| Crystal | Symmetry | Method | Calculated band gap E_g [eV] |
|---|---|---|---|
| Sc2Mn4Cu3C3 | C2/c | DFT (r2SCAN) | 0.00 |
| Rb2TlNi3F12 | R-3m | hybrid DFT (HSE06) | 0.00 |
| Mg2ZrGa | P4/mmm | DFT (r2SCAN) | 0.00 |
| CuCdGaTe3 | Cm | DFT (LDA) | 0.00 |
| Ag2MnTeO6 | P6_322 | r²SCAN+U+rVV10 | 1.14 |
| FrGaP | Immm | hybrid DFT (HSE06) | 0.25 |
| C13H17N3O (aminopyrine) | Cc | hybrid DFT (HSE06) | 5.77 |
| Ga3PAsBi | Imm2 | MS-PBEl | 0.00 |